compound  symmetry  case  method  remark  result
As2CaGa2  P63/mmc, #194  Si replacing As  HSE06  -  transition level above valence band (0/-1) 0.00 eV; transition level below conduction band (0/-1) 0.48 eV
SrNb4O11  P6322  O vacancy, site 12i at 0.06 0.44 0.65  r2SCAN with HSE06 band edges  further charges may be stable  transition level above valence band (+2/+1) 3.86 eV
CdSe2Zn  P-4m2, #115  Cd self-interstitial  r2SCAN+rVV10 with HSE06 band edges  further charges may be stable  transition level above valence band (+1/0) 1.72 eV; transition level below conduction band (+1/0) 0.12 eV
wurtzite AlN  P63mc  Sc on Al's site next to a vacancy of N  HSE06  -  transition level above valence band (0/-1) 4.24 eV; transition level below conduction band (0/-1) 1.36 eV; transition level above valence band (-1/-2) 5.12 eV; transition level below conduction band (-1/-2) 0.48 eV
sapphire (alumina)  -  Be replacing Al  HSE06  -  transition level above valence band (+3/+1) 0.24 eV; transition level below conduction band (+3/+1) 7.85 eV; transition level above valence band (+1/0) 0.81 eV; transition level below conduction band (+1/0) 7.28 eV; transition level above valence band (0/-1) 1.22 eV; transition level below conduction band (0/-1) 6.88 eV
a-ZrO2  -  Ba replacing Zr, avg. over sites  r2SCAN  the same calculation in HSE06 failed its lab check; a learned potential made the glass  transition level above valence band (0/-1) 1.07 eV; transition level above valence band (-1/-2) 0.78 eV; transition level above valence band (0/-2) 0.92 eV
o-phosphorus pentoxide  -  H interstitial  HSE06  -  transition level above valence band (+1/-1) 4.69 eV; transition level below conduction band (+1/-1) 2.93 eV
hydrogenated amorphous silicon, with 10% H  -  Al replacing Si, avg. over sites  HSE06  this method failed its lab check in oxides; a learned potential made the glass; the carrier often lies away from the defect  transition level above valence band (0/-1) 0.47 eV; transition level below conduction band (0/-1) 1.00 eV
Ca4Bi2O  I4/mmm  Bi vacancy  DD-RSH-CAM  -  transition level above valence band (+2/+1) 0.47 eV; transition level below conduction band (+2/+1) 1.08 eV; transition level above valence band (+1/0) 1.55 eV; transition level below conduction band (+1/0) 0.00 eV
BaMgAsF  P4/nmm  O on F's site  r2SCAN with HSE06 band edges  -  transition level above valence band (0/-1) 0.09 eV; transition level below conduction band (0/-1) 2.11 eV
β-silver metavanadate  Cm, #8  vanadium self-interstitial  DD-RSH-CAM  further charges may be stable  transition level above valence band (+1/0) 2.01 eV
Cu2Na2S4Zr  C2/m, #12  Al replacing Zr  r2SCAN with HSE06 band edges  -  transition level above valence band (0/-1) 0.07 eV; transition level below conduction band (0/-1) 0.67 eV
olivine-type Mg2Se4Si  -  Li replacing Mg, Wyckoff site 4c, atomic coordinates 0.23, 0.25, 0.49  r2SCAN with HSE06 band edges  further charges may be stable  transition level above valence band (0/-1) 0.41 eV; transition level below conduction band (0/-1) 2.65 eV
MgO3Zn2  Imm2, #44  Li replacing Mg  r2SCAN with HSE06 band edges  further charges may be stable  transition level above valence band (0/-1) 0.89 eV; transition level below conduction band (0/-1) 2.31 eV
α-beryllium oxide  -  Li replacing Be  HSE06  -  transition level above valence band (+1/0) 0.10 eV; transition level below conduction band (+1/0) 9.48 eV; transition level above valence band (0/-1) 0.88 eV; transition level below conduction band (0/-1) 8.69 eV
AlBiNi2Ti2  I-42d, #122  C replacing Bi  r2SCAN with HSE06 band edges  further charges may be stable  transition level above valence band (0/-1) 0.23 eV; transition level below conduction band (0/-1) 0.44 eV